Compound & Functional & Remark & Refractive index (633 nm) \\
\hline
non-crystalline (SnO$_2$)$_{0.611}$(Ga$_2$O$_3$)$_{0.201}$(In$_2$O$_3$)$_{0.188}$ & r²SCAN with HSE06's shift & a learned potential made the glass & 2.060 \\
non-crystalline Si$_{65}$H$_{35}$ (at.%, density 1.802 g/cm³) & r²SCAN with HSE06's shift & a learned potential made the glass; this method failed a lab check: refractive index & 3.195 \\
amorphous Sn79Si13Zn8 oxide & r²SCAN with HSE06's shift & a learned potential made the glass & 1.989 \\
amorphous B64Zn36 oxide & r²SCAN with HSE06's shift & a learned potential made the glass & 1.652 \\